Calculated properties

Ce5LiTe8 (C2) was studied in r²SCAN+rVV10, where its formation energy equals -1.7 eV/atom.
β-Mg2Si (ε_[001] = +2.4%, uniaxial) was studied in DFT (LDA), where its lowest optical phonon at the zone centre (negative if imaginary) equals 254.4 cm⁻¹.
Mn2Hg2SF6 (Fd-3m) was studied in r²SCAN+U shifted to the HSE06 gap, where its direct absorption at 589 nm equals 0.14 per μm and its efficiency of an ideal solar cell 0.5 μm thick by direct absorption equals 4.5 %.
Within DFT-r2SCAN, Zr3Sc5N8 (R-3m) is found to have an electrons per atom (filled shells, Sc 3d) of 1.5, a band centre from the Fermi level (filled shells, Sc 3d) of -4.02 eV, an electrons per atom (filled shells, Zr 4d) of 2.3, a band centre from the Fermi level (filled shells, Zr 4d) of -4.47 eV, an electrons per atom (filled shells, N 2p) of 4.2 and a band centre from the Fermi level (filled shells, N 2p) of -4.51 eV.
Within r²SCANh, Na2PdSe2 (Cmc21) is found to have a net magnetic moment of 0.0 μB/atom.
GaHg2NaSe3S (Cm) was studied in DFT-r2SCAN, where its formation energy equals -0.6 eV/atom.
The point defect Y_Nb in fergusonite NbYO4 (C2/c) was studied in r²SCAN with HSE06 band edges (remark: further charges may be stable), where its emission width at 300 K (electron capture at charge -1) equals 0.65 eV.
Within DFT-r2SCAN, EuAsO2Br (P21/m) is found to have an other spins edge below the valence band top of 3.14 eV and an other spins edge above the conduction band bottom of 0.05 eV.